Within r²SCAN, Y4BiTe2S (space group Imma, No. 74) is found to have a volume of the unit cell of 898.2 Å³ and a number of formula units Z of 4.
BeCP2 (space group I-42d, No. 122) was studied in PET-OMat-S (machine-learned potential), where its volume of the conventional unit cell equals 619.1 Å³ and its number of formula units Z equals 8.
NbTeSeI2 (space group P-1, No. 2) was studied in r²SCAN+D4, where its volume of the unit cell (Z = 2) equals 320.5 Å³ and its volume per atom equals 32.05 Å³.
AgCu6Ge (space group P-6m2, No. 187) was studied in r²SCAN, where its volume of the conventional unit cell equals 101.0 Å³, its number of atoms in the cell equals 8 and its volume per atom equals 12.63 Å³.
Within rVV10, VSTe (space group R-3m, No. 166) is found to have a unit-cell volume (hexagonal axes) of 407.2 Å³ and a number of atoms in the cell of 18.
Within GGA-PBEsol, AlGa (space group Pm-3m, No. 221) is found to have a volume of the unit cell (2 atoms) of 34.22 Å³ and a volume per atom of 17.11 Å³.
Ba2Sr3Al5Sn (space group P-6m2, No. 187) was studied in r²SCAN, where its cell volume (11 atoms) equals 332.6 Å³ and its volume per atom equals 30.24 Å³.
Within Stillinger-Weber (force field), Cd2Hg2SeTe3 (space group R3m) is found to have a unit-cell volume (hexagonal axes, 24 atoms) of 776.2 Å³.